First-principles data

| Crystal | Symmetry | Method | Result |
|---|---|---|---|
| rhombohedral Cd4KSb3 | R-3m | r2SCAN+rVV10 | volume 30.4 Å³/atom |
| VO(PO4) | P4/n | r2SCAN+rVV10 shifted to the HSE06 gap | refractive index at 589 nm (across c) 2.17; refractive index at 589 nm (along c) 2.18 |
| Ag7Au4Sb | C2/m | r2SCAN | states at the Fermi level 0.26 per eV per atom |
| orthorhombic Ni3CoAs2 | Ibam | r2SCAN | quadrupole coupling size (As) 64.3 MHz; highest NQR line (As) 32.3 MHz |